Computed values

glaserite-type K3ScV2O8 by r²SCAN -> electronic permittivity 3.36, ionic permittivity 9.14, refractive index 1.83, birefringence 0.029, reflectance below the gap 0.086, electronic polarisability 22.4 Å³ per formula unit
θ-Al2O3 (No. 12) by HSE06 -> electronic permittivity 2.94, refractive index 1.71, birefringence 0.012, reflectance below the gap 0.069, electronic polarisability 4.39 Å³ per formula unit [experiment: Al2O3 (R-3c): electronic permittivity 3.1 (single crystal, 300 K); Al2O3 (corundum, R-3c): size of the birefringence 0.0082 (at 589 nm); Al2O3 (phase not stated): refractive index 1.76 (at 760 nm)]